DFT results

Crystal	Symmetry	System	Method	Result
Fe2MoP12	Pbcn, #60	H interstitial defect	r2SCAN with HSE06 band edges	(0/+1) donor level above the valence band 0.62 eV; (0/+1) donor level below the conduction band 0.02 eV
Ba3Al2F12	Pnnm	Si on Al's site	r2SCAN with HSE06 band edges	(-1/+1) transition level above the valence band 7.01 eV; (-1/+1) transition level below the conduction band 2.20 eV